[PET-MAD-S 1.6 (machine-learned potential)] magnesium orthovanadate (Cmce): unit cell volume (Z = 4) = 573.5 Å³
[HSE] Sr2OTe (P4/nmm): unit cell volume = 218.2 Å³, number of atoms in the cell = 8
[B3LYP] Ca6SnPbNF (F-43m): unit cell volume = 969.6 Å³, number of formula units Z = 4, volume per atom = 24.24 Å³
[r²SCAN] NaLiTa2O6 (Pmn21): conventional cell volume (20 atoms) = 225.8 Å³
[rMS-RPBEl] Mg4HfSiO8 (P3m1): volume of the conventional unit cell (14 atoms) = 164.8 Å³
[vdW-DF-cx] TaZrC (P31m): volume of the unit cell = 135.2 Å³, number of atoms in the cell = 9
[EAM (force field)] NiFe (Pm-3m): volume of the unit cell (2 atoms) = 23.13 Å³
[r²SCAN] Y2ZnAl (P4/mmm): unit-cell volume (4 atoms) = 92.11 Å³, volume per atom = 23.03 Å³